Q: What does r2SCAN+rVV10 give for triclinic indium tin oxide (In3SnO6) [P-1]?
A: The mass per unit volume is 6.98 g cm⁻³, the energy relative to the most stable decomposition products is 81 meV/atom and the crystal binding energy relative to isolated atoms is 4.64 eV/atom.

Q: What does r2SCAN meta-GGA give for tetragonal Hf2CrRh intermetallic [P4/mmm]?
A: The mass per unit volume is 12.55 g cm⁻³, the ⟨d_NN⟩ is 2.797 Å, the lattice parameter a is 3.225 Å, the c-axis lattice parameter is 6.509 Å and the average Cr-site bond length (8 nearest neighbors) is 2.793 Å.